Computed values

When Y2Si(PO4)2(P2O7) in P21212, no. 18 is calculated with r²SCAN, the largest Pockels coefficient is 0.60 pm/V, the largest n3r is 2.42 pm/V and the largest n3r over the permittivity along the field is 0.38 pm/V.
When n-type carriers in NaAuO2 in Cmcm, no. 63 is calculated with r²SCAN + spin-orbit coupling, the Seebeck coefficient at 600 K (doping 1e+18 per cm³) is -657 μV/K, the Seebeck coefficient at 600 K (doping 1e+19 per cm³) is -459 μV/K, the Seebeck coefficient at 600 K (doping 1e+20 per cm³) is -266 μV/K and the Seebeck coefficient at 600 K (doping 1e+21 per cm³) is -106 μV/K.
When Fm-3m Al(110) on F-43m NdPdBi(110) is calculated with r²SCAN+rVV10, the shortest distance across is 2.53 Å and the interface dipole is 0.493 eV.
We ran HSE06 on tetragonal BiOCl in P4/nmm, no. 129 and found that its calculated least direct gap is 4.28 eV. Experimentally, BiOCl (P4/nmm) has a smallest direct gap of 3.5 eV (298 K, optical absorption).
When Cu2As2O7 in Fdd2, no. 43 (transition: Néel) is calculated with HSE06 fit to orders, the Curie-Weiss temperature by the fit to orders in HSE06 is -15 K.
We ran r²SCAN on CuMg2GaSe4 in I-42m and found that its band gap's slope at 300 K is -0.50 meV/K, its band gap's zero point shift is -100 meV, its band gap's shift at 300 K is -199 meV, its band gap's change from 0 to 300 K is -99 meV and its mean electronic permittivity is 6.10.
We ran r²SCAN on IrInGa in P-62m, no. 189 and found that its states at the Fermi level per eV per atom of its element (Ir 5d) is 0.40, its states at the Fermi level per eV per atom of its element (In 5s) is 0.056, its states at the Fermi level per eV per atom of its element (In 5p) is 0.23, its states at the Fermi level per eV per atom of its element (Ga 4s) is 0.063 and its states at the Fermi level per eV per atom of its element (Ga 4p) is 0.26.
When Y5Pd2Ga4 in Pbam is calculated with r²SCAN, the volume is 22.0 Å³/atom.
When KNaMg2Ge4O10F2 in C2/m is calculated with r²SCAN, the volume is 13.4 Å³/atom.
We ran r²SCAN+rVV10 on AlGeSe in R-3m, no. 166 and found that its calculated least direct gap slope with log volume is -2.31 eV and its hydrostatic bulk modulus is 32.7 GPa.
We ran HSE06, on the structure from r²SCAN, of the electrons alone, at long wavelengths on Ca4GeN4 in P-1, no. 2 and found that its birefringence in HSE06 is 0.066 and its refractive index in HSE06 is 2.261.
We ran r²SCAN on Hf2Pt9Zn in P4/mmm, no. 123 and found that its reflectance (450 nm) is 60 %, its reflectance (550 nm) is 61 %, its reflectance (633 nm) is 60 % and its reflectance (650 nm) is 59 %.
We ran r²SCAN+rVV10 on ordered ZnSnSb1.5As0.5 in C2, no. 5 and found that its elastic constant (C46) is -0.1 GPa.
We ran rev-vdW-DF2 on ordered MoS0.5Te1.5 in Pm, no. 6 and found that its volume is 23.9 Å³/atom.
When LaAg(SeO4)2 in P-3m1, no. 164 is calculated with r²SCAN, the electron density of states mass is 0.55 m_e, the effective density of conduction states at 300 K is 1e+19 per cm³, the distance to the next conduction band is 1.31 eV, the hole mass is 11 m_e, the hole density of states mass is 28 m_e and the effective density of valence states at 300 K is 3.8e+21 per cm³.
We ran r²SCAN on the (101) surface of Sc4Mg3Ni in P4/mmm (ending in half a plane of Mg over Sc and Mg) and found that its tensile surface stress averaged over directions is 0.7 N/m.
We ran r²SCAN on eta-Nb3Fe3N in Fd-3m, no. 227 (remark: metallic, and in good metals electrons carry most of the heat) and found that its bulk over shear modulus is 1.88, its longitudinal sound speed is 6.75 km/s, its transverse sound speed is 3.77 km/s, its mean sound speed is 4.20 km/s, its Debye temperature is 526 K and its minimum lattice thermal conductivity is 1.4 W/(m K).
We ran r²SCAN+U on Ba4CaMn2MoO12 in R3m, no. 160 (evaluated at temperature T = 300 K) and found that its cubic forces at classical thermal displacements percent of harmonic is 16, its four phonon percent of heat carrying phonons scattering is 20 and its tunnelling percent of conductivity is 33.
When Al5Bi3Se3 in Pmm2, no. 25 is calculated with PBEsol, the volume is 29.7 Å³/atom.
We ran AM05 on InAsSnS in R3m, no. 160 (at the lattice parameters of InSbSnS) and found that its density of states within about 0.2 eV of the Fermi level is 0.201 states/eV per atom and its mean Fermi velocity is 4.786 10⁵ m/s.
When Zr2NiP in P21/m, no. 11 is calculated with r²SCAN, the calculated band gap is 0.00 eV.
We ran r²SCAN on La2Au3Zn4Ge in P-4m2, no. 115 and found that its absorption of a small sphere in water (400 to 700 nm) is 21 μm²/μm³ and its absorption of a small sphere in water (700 to 1350 nm) is 4.7 μm²/μm³.
We ran HSE06, as a correction to r²SCAN+rVV10 on the (0 1 0) face of ZnReO3F3 in Pmn21, no. 31 and found that its surface ionisation energy by HSE06 is 9.87 eV and its surface electron affinity by HSE06 at the most stable face is 5.05 eV.
We ran r²SCAN on filled skutterudite LaCo4Sb12 and found that its nearest neighbours (Co–Sb) is 2.56 Å and its nearest neighbours (La–Sb) is 3.42 Å.
We ran r²SCAN on ordered In0.5Al0.5P0.5As0.5 in P3m1, no. 156 and found that its transverse speed of sound in a polycrystal is 2.985 km/s and its elastic Debye temperature is 342.1 K.
When Rb2BaPt2(CN)8 in P4/mmm, no. 123 is calculated with r²SCAN, the quadrupole coupling size (Ba) is 20.3 MHz, the highest NQR line (Ba) is 10.1 MHz, the field gradient Vzz (C) is -5.38 ×10²¹ V/m², the field gradient's asymmetry (C) is 0.04, the field gradient Vzz (N) is -7.54 ×10²¹ V/m² and the field gradient's asymmetry (N) is 0.02.
We ran r²SCAN with HSE06's shift on glassy Zr28Ti3.7Hf1.7O66.7 (remark: a learned potential made the glass) and found that its calculated Tauc gap is 4.477 eV and its refractive index at 633 nm is 2.201.
When PbI2 in R-3m is calculated with r²SCAN+rVV10, the layer ionisation energy is 6.62 eV, the layer electron affinity is 3.67 eV, the layer thickness between outermost nuclei is 3.77 Å, the layer strain when freed is 0.0 %, the layer spacing in the crystal is 7.07 Å and the shortest contact between layers is 4.22 Å.
When Ba5Y8Mn4O21 in I4/m, no. 87 is calculated with r²SCAN+U shifted to the HSE06 gap, the onset of direct absorption at 1 per μm is 4.13 eV, the calculated onset above band gap is 0.81 eV, the onset of direct absorption at 10 per μm is 5.50 eV, the direct absorption at 589 nm is 0.00 per μm and the efficiency of an ideal solar cell 0.5 μm thick by direct absorption is 0.4 %.
We ran r²SCAN+rVV10 on RuRhInSb4 in P21/c and found that its density is 8.19 g/cm³, its energy above competing phases is 59 meV/atom and its cohesive energy is 4.07 eV/atom.
When MnCo3Ga2 in P-3m1, no. 164 is calculated with PBEsol (remark: doubtful), the spin polarisation near the Fermi level is 39.98 %.
We ran r²SCAN+rVV10 on Ba4Co2Se4I5 in I4/m, no. 87 and found that its calculated band gap is 0.32 eV.